First-principles data

Cs₂Hg₃Sn₂S₈ [P-1]
functional: r2SCAN+rVV10
calculated direct gap E_g,dir with spin-orbit coupling included: 2.06 eV